DFT results

Li2GaAlSe4 (I-4) was studied in r2SCAN, where its r.m.s. amplitude of thermal vibration of Se along the c-axis at T = 298 K equals 0.115 Å and its Se RMS displacement ⊥ c at 298 K equals 0.109 Å.